First-principles data

Compound  Symmetry  Functional  Remark  Result
Ba2RhZn6  No. 164  r²SCAN  -  energy above hull (E_hull) 130 meV per atom; atomization energy per atom 2.24 eV/atom; DOS(EF) 0.49 per eV per atom; γ_band 10.35 mJ/(mol K²); volumetric mass density 6.08 g/cm³
cubic SiP2  -  r²SCAN  -  energy above hull (E_hull) 14 meV per atom; atomization energy per atom 3.96 eV/atom; DOS(EF) 0.12 per eV per atom; γ_band 0.84 mJ/(mol K²); volumetric mass density 3.19 g/cm³
LaMg2Zn2Ga2  No. 166  r²SCAN  -  energy above hull (E_hull) 21 meV per atom; atomization energy per atom 2.70 eV/atom; DOS(EF) 0.22 per eV per atom; γ_band 3.64 mJ/(mol K²); volumetric mass density 5.30 g/cm³
Hf3Zr9O4  R32  r²SCAN  -  energy above hull (E_hull) 4 meV per atom; atomization energy per atom 6.61 eV/atom; DOS(EF) 0.35 per eV per atom; γ_band 13.1 mJ/(mol K²); volumetric mass density 8.30 g/cm³; ΔHf (incl. SOC) -1.504 eV/atom
Y2Ag  No. 63  r²SCAN  -  energy above hull (E_hull) 38 meV per atom; atomization energy per atom 3.89 eV/atom; DOS(EF) 0.90 per eV per atom; γ_band 6.39 mJ/(mol K²); volumetric mass density 5.90 g/cm³
LaGaSi  No. 194  r²SCAN  -  energy above hull (E_hull) 11 meV per atom; atomization energy per atom 4.61 eV/atom; DOS(EF) 0.26 per eV per atom; γ_band 1.86 mJ/(mol K²); volumetric mass density 5.83 g/cm³
YFe4Al  F-43m  r2SCAN, quasi-harmonic to first order, at constant pressure, with the electrons' part, if any  -  r2SCAN-calculated heat capacity Cp at 300 K 145.8 J/(mol K)
Co0.59Fe0.3Nb0.11 amorphous alloy  -  r²SCAN  a learned potential made the glass  lattice vibrational entropy at 300 K 3.62 k_B per atom; zero point energy EZP 35.8 meV per atom
Ni3Sn co-doped with Au (7 of 18 Ni sites) and Pb (3 of 6 Sn sites)  -  r²SCAN  it fails the test of stability  (V_compound − V_elements)/V_elements -8.78 %; formation enthalpy 0.0641 eV/atom; energy relative to the lowest-energy decomposition products 0.17 eV/atom
CuAg9  No. 123  r²SCAN  -  energy above hull (E_hull) 26 meV per atom; atomization energy per atom 2.95 eV/atom; DOS(EF) 0.26 per eV per atom; γ_band 6.2 mJ/(mol K²); volumetric mass density 10.28 g/cm³
Sc2BiTe  No. 160  r2SCAN+rVV10  -  energy above hull (E_hull) 99 meV per atom; atomization energy per atom 4.40 eV/atom; DOS(EF) 0.48 per eV per atom; γ_band 4.56 mJ/(mol K²); volumetric mass density 6.72 g/cm³; ΔHf (incl. SOC) -1.015 eV/atom
Nb3V2Mo3  Immm  r²SCAN  -  energy above hull (E_hull) 29 meV per atom; atomization energy per atom 5.78 eV/atom; DOS(EF) 0.78 per eV per atom; γ_band 14.64 mJ/(mol K²); volumetric mass density 8.74 g/cm³